cubic Co₂Ta₄C (Fd-3m, #227) | r2SCAN meta-GGA | d(log moment)/d(log volume): 1.85 | incompressibility K: 246 GPa
monoclinic Nd₃Si₂S₈Br(20-1) surface (C2/c, #15), S-terminated, with S, S and S beneath, from the bulk band edges | r2SCAN meta-GGA (remark: 4f levels left out) | surface IP: 6.79 eV
MnPS3 (C2/m) | r2SCAN+rVV10 | elastic stiffness C44: 7.7 GPa | elastic stiffness C55: 8.0 GPa | elastic stiffness C66: 38.1 GPa | elastic stiffness C15: 1.0 GPa | elastic stiffness C25: -1.2 GPa | elastic stiffness C35: -0.3 GPa
rhombohedral ZnNi₆P (R-3m, #166) | r2SCAN meta-GGA | absorption cross section per unit volume of a small sphere in water from 400 to 700 nm: 18 μm²/μm³ | absorption cross section per unit volume of a small sphere in water from 700 to 1350 nm: 5.6 μm²/μm³
tetragonal Au₃PdSr₂Sb₄ (P-4m2, #115) | r2SCAN+rVV10 | bulk resistivity times mean free path along the axis where the product is largest: 32.8 ×10⁻¹⁶ Ω m²
tetragonal Co₃Ti(100) surface (I4/mmm, #139), 7.1 Å film | WC (remark: doubtful) | vacuum work function: 3.90 eV
tetragonal AlPd₂HfSr (I-4m2, #119) | rVV10 | ΔEf: -0.58 eV atom⁻¹
AlSiTe (R-3m) | rev-vdW-DF2 (remark: doubtful) | effective mass of electrons: 0.40 m0